SrMg₂Sb₂(101̄1) [P3̄m1]/CuAlO₂(112̄0) [R3̄m], lattice match 2
functional: r²SCAN+rVV10
work of separation: 1.10 J/m²
shortest distance across: 2.03 Å
interface dipole: -0.0936 eV

TiTc(100) [Pm3̄m]/SrZrO₃(100) [Pm3̄m]
functional: r²SCAN+rVV10
remark: this method failed a lab check: work of separation
work of separation: 2.26 J/m²

GeO₂(101̄0) [P3₁21]/Zr₃GeO₈(101) [I4̄2m]
functional: r²SCAN+rVV10
work of separation: 2.74 J/m²
shortest distance across: 1.75 Å
interface dipole: 2.58 eV

Pr(0001) [P6₃/mmc]/CaO(100) [Fm3̄m]
functional: r²SCAN+rVV10
remark: this method failed a lab check: work of separation
work of separation: 0.76 J/m²